DFT results

Compound; Space group; Functional; Calculated absorption onset relative to the band gap [eV]; E_onset (direct absorption, α = 10/μm) [eV]; Direct optical absorption coefficient α at λ = 589 nm [per μm]; Ideal solar cell efficiency for a 0.5 μm thick absorber with direct absorption only [%]
BaAgBiSe3; P21/m; r²SCAN shifted to the HSE06 gap + SOC; 0.39; 2.11; 9.9; 22.9
ordered Na1.5Li0.5ZrS3; C2/m; r²SCAN shifted to the HSE06 gap; 0.55; 3.21; 0.00; 3.3
Mg9Ge5; R-3; r²SCAN shifted to the HSE06 gap; 0.54; 1.18; 69; 5.8
Ca3AlN3; Cmcm; r²SCAN shifted to the HSE06 gap; 0.29; 2.48; 5.4; 22.5